BrHg2In in #63 / r²SCAN+rVV10 / electric field gradient Vzz at In -4.82 ×10²¹ V/m² / In-site field-gradient asymmetry parameter 0.04 / In NQCC (absolute value) 90.0 MHz / highest In NQR frequency 15.0 MHz / electric field gradient Vzz at Br 0.88 ×10²¹ V/m² / Br-site field-gradient asymmetry parameter 0.68
Br6KRbTh in #163 / r²SCAN+rVV10 / electric field gradient Vzz at Br 7.21 ×10²¹ V/m² / Br-site field-gradient asymmetry parameter 0.42 / Br NQCC (absolute value) 53.8 MHz / highest Br NQR frequency 27.7 MHz
Au6Mn2Pt in #12 / r²SCAN / electric field gradient Vzz at Mn -1.22 ×10²¹ V/m² / Mn-site field-gradient asymmetry parameter 0.76 / Mn NQCC (absolute value) 9.74 MHz / highest Mn NQR frequency 2.68 MHz
BiRhS in #198 / r²SCAN / electric field gradient Vzz at Bi 99.4 ×10²¹ V/m² / Bi-site field-gradient asymmetry parameter 0.00 / Bi NQCC (absolute value) 1015 MHz / highest Bi NQR frequency 169 MHz / electric field gradient Vzz at Rh -1.48 ×10²¹ V/m² / Rh-site field-gradient asymmetry parameter 0.00
O4SeSn in #46 / r²SCAN / electric field gradient Vzz at Sn -5.67 ×10²¹ V/m² / Sn-site field-gradient asymmetry parameter 0.76 / electric field gradient Vzz at Se -35.6 ×10²¹ V/m² / Se-site field-gradient asymmetry parameter 0.18
Ag3Al in #44 / r²SCAN / electric field gradient Vzz at Al -0.47 ×10²¹ V/m² / Al-site field-gradient asymmetry parameter 0.29 / Al NQCC (absolute value) 1.67 MHz / highest Al NQR frequency 0.492 MHz
CuPdY in #63 / r²SCAN / electric field gradient Vzz at Y -3.81 ×10²¹ V/m² / Y-site field-gradient asymmetry parameter 0.92 / electric field gradient Vzz at Pd 7.41 ×10²¹ V/m² / Pd-site field-gradient asymmetry parameter 0.61 / Pd NQCC (absolute value) 118 MHz / highest Pd NQR frequency 33.3 MHz
C10H6Ag2N10O6 in C2/c / r²SCAN+rVV10 / electric field gradient Vzz at Ag -10.7 ×10²¹ V/m² / Ag-site field-gradient asymmetry parameter 0.43
La6Mg23Ge in Fm-3m / r²SCAN / electric field gradient Vzz at La -0.82 ×10²¹ V/m² / La-site field-gradient asymmetry parameter 0.00 / La NQCC (absolute value) 4.09 MHz / highest La NQR frequency 0.876 MHz / electric field gradient Vzz at Ge 0.00 ×10²¹ V/m²
Ge2IrSc3Zn3 in #189 / r²SCAN / electric field gradient Vzz at Sc 1.33 ×10²¹ V/m² / Sc-site field-gradient asymmetry parameter 0.69 / Sc NQCC (absolute value) 7.08 MHz / highest Sc NQR frequency 1.44 MHz / electric field gradient Vzz at Zn -3.79 ×10²¹ V/m² / Zn-site field-gradient asymmetry parameter 0.76
Bi2CaCu2O4Te2 in #139 / r²SCAN+rVV10 / electric field gradient Vzz at O 8.64 ×10²¹ V/m² / O-site field-gradient asymmetry parameter 0.94 / O NQCC (absolute value) 5.35 MHz / highest O NQR frequency 1.43 MHz / electric field gradient Vzz at Te -20.9 ×10²¹ V/m² / Te-site field-gradient asymmetry parameter 0.00
Y2ScB6 in Pbam / r²SCAN / electric field gradient Vzz at Sc -2.31 ×10²¹ V/m² / Sc-site field-gradient asymmetry parameter 0.56 / Sc NQCC (absolute value) 12.3 MHz / highest Sc NQR frequency 2.55 MHz